Computed values

BaCaPI (R3m) by r2SCAN+rVV10 -> ΔE_hull 27 meV per atom, E_coh 4.01 eV per atom, crystal density 4.06 g/cm^3, spin-orbit-corrected formation energy per atom -1.646 eV per atom
Ir2 Rh1 Y4 (#166) by r²SCAN -> L* value 77, colour parameter a* 2, yellowness (b*) 9, C* 9
Cu6 Ga6 Mg1 (#71) by r²SCAN -> L* value 87, colour parameter a* -1, yellowness (b*) 0.00, C* 1
La2 N6 Sr1 Ta2 (#139) by r²SCAN -> slope of Eg versus pressure -3.4 meV/GPa, calculated volume deformation potential of the band gap aV 0.47 eV, calculated V(∂Eg^dir/∂V) 0.52 eV, inverse volume compressibility 138 GPa
Ca1 F5 Mn1 (#15) by r2SCAN+U shifted to the HSE06 gap -> long-wavelength refractive index 1.47, electronic dielectric constant 2.17, refractive index at a wavelength of 589 nm 1.49, long-wavelength Δn 0.082, optical anisotropy Δn (589 nm) 0.086, Abbe no. 53
AgPtCu4 (F-43m) by PBEsol -> calculated band gap 0.00 eV
Hf1 Nb2 O5 (#119) by r²SCAN -> magnetization M 0.00 μB per atom
N2 Si1 Sr1 (#14), silicon interstitial (Si(i)) by r2SCAN with HSE06 band edges (remark: further charges may be stable) -> ZPL (e⁻ capture at q = +2) 2.13 eV, E_rel (e⁻ capture at q = +2) 1.59 eV, mean phonon energy Eph for capture of an electron by the +2 charge state 33 meV, lower bound on the HR factor for electron capture at charge +2 48.4, classical activation energy for non-radiative electron capture by a centre of charge +2 0.05 eV
Co2 Y5 (#15) by r²SCAN -> 44 component of the elastic stiffness tensor in Voigt notation 28.0 GPa, 55 component of the elastic stiffness tensor in Voigt notation 25.0 GPa, 66 component of the elastic stiffness tensor in Voigt notation 10.4 GPa, 15 component of the elastic stiffness tensor in Voigt notation 4.0 GPa, 25 component of the elastic stiffness tensor in Voigt notation -1.4 GPa, 35 component of the elastic stiffness tensor in Voigt notation 0.3 GPa
beta-strontium orthosilicate (#14), gallium at the silicon position (Ga(Si)), 1 of 4 replaced by PBEsol+D3 -> calculated largest energy gap near the Fermi level 3.632 eV, calculated energy gap between occupied and unoccupied states 0.467 eV
Sb1 Zn6 (#123) by r²SCAN -> Zn 3d PDOS per atom integrated over occupied states 10, DOS-weighted average of E − EF over occupied Zn 3d states -7.78 eV, Sb 5s PDOS per atom integrated over occupied states 1.9, DOS-weighted average of E − EF over occupied Sb 5s states -9.53 eV, Sb 5p PDOS per atom integrated over occupied states 4.4, DOS-weighted average of E − EF over occupied Sb 5p states -3.25 eV
Be2 S2 Se1 Zn1 (#36) by r²SCAN -> volume 16.9 Å^3/atom
germanium(IV) sulfide (#137) by r2SCAN+rVV10 -> magnetization M 0.00 μB per atom
Mg2InSn2 (Cmmm) by r²SCAN -> In quadrupolar coupling constant CQ (absolute value) 107 MHz, highest-frequency In NQR line 17.4 MHz, zz component of the Sn electric-field-gradient tensor in its principal axis system -7.37 ×10²¹ V/m², Sn quadrupolar asymmetry parameter ηQ 0.70
rock-salt LiCl (Fm-3m) by B3LYP -> electronic dielectric constant 2.76 [experiment: electronic permittivity = 2.78]
Bi2 In1 O6 Sc1 (#146), T/K = 300 by r²SCAN -> force from third-order IFCs as % of that from second-order IFCs at classical thermal displacements 16, % of heat-carrying phonon scattering from 4ph processes 14, wave-like tunneling share of κL in percent 15
C2 Si1 Ti1 (#156) by HSE06 -> a-axis length 3.229 Å, lattice parameter c 5.099 Å, crystal density 3.605 g/cm^3, average distance from each atom to its closest neighbor 1.911 Å, smallest first-neighbour distance of carbon 1.875 Å, longest C bond length in the first coordination shell 2.099 Å
Na3Ni2PtO6 (C2/m) by r2SCAN+U -> Ni 3d PDOS per atom integrated over occupied states 8.2, DOS-weighted average of E − EF over occupied Ni 3d states -2.91 eV, Pt 5d PDOS per atom integrated over occupied states 7.5, DOS-weighted average of E − EF over occupied Pt 5d states -4.12 eV, O 2p PDOS per atom integrated over occupied states 5.1, DOS-weighted average of E − EF over occupied O 2p states -3.23 eV
Cu1 Pd2 Sc1 (#139), (100)-oriented surface, 6.0 Å slab by HSEsol -> calculated band gap 0.00 eV
Hf1 Mg1 P4 Sc2 (#10) by r²SCAN -> E_f -1.36 eV per atom
La2YScSe6 (P21/c) by r2SCAN+rVV10 -> zz component of the Sc electric-field-gradient tensor in its principal axis system 1.40 ×10²¹ V/m², Sc quadrupolar asymmetry parameter ηQ 0.43, Sc quadrupolar coupling constant CQ (absolute value) 7.44 MHz, highest-frequency Sc NQR line 1.56 MHz
Au1 In4 Pt1 (#123) by r²SCAN -> DOS at EF 0.33 per eV per atom
Ba3 Ni1 O9 Sn2 (#164), T/K = 600 by r2SCAN+U -> median free path ℓ of the phonons that carry heat 11 nm, median speed of heat-carrying phonons 3.0 km/s, τ_median of heat-conducting phonons 3.2 ps
Mg1 Pt6 Ti1 (#123) by SevenNet-0 (machine-learned potential) -> G_Hill 48.54 GPa, isotropic Young's modulus in the Voigt–Reuss–Hill (VRH) scheme 133.9 GPa, single-crystal elastic constant C11 240.6 GPa, single-crystal elastic constant C12 158.9 GPa, single-crystal elastic constant C13 157.9 GPa, single-crystal elastic constant C33 232.1 GPa